r²SCAN run on InAsS4 (I-4) finished: powder SHG coefficient = 31.9 pm/V, d_max for E(2ω) ∥ E(ω) = 43.6 pm/V, Miller's ratio = 0.347 pm/V
r²SCAN run on MgBeSn2P4 (#82) finished: powder SHG coefficient = 39.3 pm/V, d_max for E(2ω) ∥ E(ω) = 53.6 pm/V, Miller's ratio = 0.071 pm/V
r²SCAN run on kesterite Ag2ZnGeS4 finished: powder SHG coefficient = 17.3 pm/V, d_max for E(2ω) ∥ E(ω) = 23.7 pm/V, Miller's ratio = 0.105 pm/V
r²SCAN run on CaZnSnF6 (P312) finished: powder SHG coefficient = 0.21 pm/V, d_max for E(2ω) ∥ E(ω) = 0.31 pm/V, Miller's ratio = 0.045 pm/V
r²SCAN run on YAgSe2 (#113) finished: powder SHG coefficient = 2.92 pm/V, d_max for E(2ω) ∥ E(ω) = 3.99 pm/V, Miller's ratio = 0.009 pm/V
r²SCAN run on C3H8ON2 (#43) finished: powder SHG coefficient = 1.18 pm/V, d_max for E(2ω) ∥ E(ω) = 1.56 pm/V, Miller's ratio = 0.477 pm/V
r²SCAN run on SrAg2SiSe4 (#23) finished: powder SHG coefficient = 3.14 pm/V, d_max for E(2ω) ∥ E(ω) = 4.29 pm/V, Miller's ratio = 0.016 pm/V